First-principles data

## Al$_{4}$Cu$_{3}$Ag$_{2}$Ti (Cm), (010) surface plane, t$_{film}$ = 4.1 Å
GGA-PBEsol results
density of states within about 0.2 eV of the Fermi level: 0.607 states/eV per atom

## Ni$_{2}$Co$_{5}$Fe (I4/mmm)
r²SCAN results
magnetisation: 1.80 T
spin polarisation at Fermi level: -72 %

## Y$_{10}$Ge$_{3}$Sb$_{3}$ (P$\bar{6}$2m)
r²SCAN results
magnetic moment: 0.0 μB per atom

## GaPtLaN (P4/nmm), uniaxial strain ∥ [100]: +2.4%
SCAN results
density of states within about 0.2 eV of the Fermi level: 0.303 states/eV per atom

## Ga$_{5}$InTe$_{4}$S$_{2}$ (Cm), 2D sheet, 2 layers thick
r²SCAN+D3(BJ) results
cleavage energy: 0.3 J/m²

## Sc6AlN7 (Immm), Hf substituting for Sc (site 2 of 3), 8.33% Hf
r²SCAN results
lattice constant a: 3.133 Å
lattice constant b: 4.474 Å
lattice constant c: 21.94 Å
mean distance from the doped site to its 6 nearest neighbours: 2.216 Å
change in volume per atom: 0.081 %

## Ag$_{3}$I$_{2}$Cl (P3m1)
r²SCAN+SOC results
valence spin splitting: 6 meV
valence spin splitting coefficient α: 0.06 eV Å
conduction spin splitting: 0.00 meV

## Ga$_{2}$InScN$_{4}$ (I$\bar{4}$), with the lattice vectors of YInGa$_{2}$N$_{4}$
DD-r²SCANH results
calculated smallest direct gap: 3.089 eV

## NaH$_{2}$N (P$\bar{4}$2$_{1}$m), -1.5% equibiaxial strain in (001), other strain components zero
PET-OMat-S+D3(BJ) (machine-learned potential) results
lowest optical phonon at the zone centre (negative if imaginary): 150.8 cm⁻¹

## MgGaAlTe4 (I-4)
r²SCAN and r²SCAN+rVV10 results
remark: signs depend on the cell's orientation
ions' part of the Pockels coefficient (r41): -0.68 pm/V
ions' part of the Pockels coefficient (r63): 0.08 pm/V
ions' part of the Pockels coefficient (r13): 0.25 pm/V
ions' part of the Pockels coefficient (r51): 0.13 pm/V

## W$_{2}$Ti$_{5}$O$_{16}$ (C2/m)
r²SCAN+rVV10 results
bulk modulus: 118 GPa

## Cs4CdGa12Sb6P4 (I-43m), temperature: 900, bands: hse06, carriers: electrons, doping: 19
perturbation theory (r²SCAN) results
electronic permittivity, as AMSET was given it: 14.3

## BAs(001)/NbRh interface
r²SCAN with HSE06 band edges results
remark: this method failed its lab check
electron barrier: 1.30 eV
hole barrier: 0.46 eV

## PtMn$_{2}$Ti (P4/mmm), $\mathrm{Vac_{Ti}}^{0}$ defect, Ti-rich conditions
r²SCAN results
unrelaxed formation energy: 2.39 eV
change of net moment: 3.6 μB

## PdCoSe$_{3}$ (P$\bar{1}$)
HSE06 results
calculated band gap: 0.0 eV

## Hf2Ni2GaSb (I-42d)
r²SCAN+SOC results
remark: The undoped crystal's own electrons and holes change the coefficient by 10 μV/K or more up to 10¹⁹ per cm³ at 600 K and up to 10²⁰ at 900 K, and the second set's often at heavier doping and lower temperature too. Those values, of which some even have their sign reversed, hang on the gap, and on giving electrons and holes the same relaxation time. HSE06 gives these bands a gap of 0.50 eV
undoped Seebeck coefficient (a, 300 K): -317 μV/K
undoped Seebeck coefficient (a, 600 K): -158 μV/K
undoped Seebeck coefficient (a, 900 K): -141 μV/K
undoped Seebeck coefficient (c, 300 K): -10 μV/K
undoped Seebeck coefficient (c, 600 K): -126 μV/K
undoped Seebeck coefficient (c, 900 K): -142 μV/K

## In$_{5}$Ce$_{3}$ (Cmcm)
r²SCAN results
electrons per atom (filled shells, In 5p): 2.0
band centre from the Fermi level (filled shells, In 5p): -1.96 eV

## CdK$_{3}$F$_{7}$ (Cm)
r²SCAN results
electron effective mass: 19.00 electron masses

## Ir$_{3}$Fe$_{13}$ (Amm2)
r²SCAN results
resistivity times mean free path along worst axis: 16.4 ×10⁻¹⁶ Ω m²
spin polarisation of current: 37 %

## Ba4SrAu2O8 (I4/mmm), electrons
HSE06+SOC results
Seebeck coefficient at 300 K (doping 1e+18 per cm³): -471 μV/K
Seebeck coefficient at 300 K (doping 1e+19 per cm³): -276 μV/K
Seebeck coefficient at 300 K (doping 1e+20 per cm³): -110 μV/K
Seebeck coefficient at 300 K (doping 1e+21 per cm³): -34 μV/K

## Ca2N2I (C2/c)
HSE06 results
calculated band gap: 1.0 eV

## CaRbIBr$_{2}$ (P4mm)
HSE06 results
calculated least direct gap: 5.28 eV
calculated band gap with spin-orbit coupling: 4.85 eV
calculated least direct gap with spin-orbit coupling: 5.01 eV

## La3Ni2In3 (P-62m)
r²SCAN results
electrons per atom (filled shells, La 5d): 2.3
band centre from the Fermi level (filled shells, La 5d): -1.97 eV
electrons per atom (filled shells, La 4f): 0.2
band centre from the Fermi level (filled shells, La 4f): -1.14 eV
electrons per atom (filled shells, Ni 3d): 8.9
band centre from the Fermi level (filled shells, Ni 3d): -1.57 eV

## GaScSr$_{2}$S$_{5}$ (Cmc2$_{1}$)
r²SCAN results
electron mass (along a): 0.38 m_e
electron mass (along c): 0.72 m_e
electron mass (along b): 2.8 m_e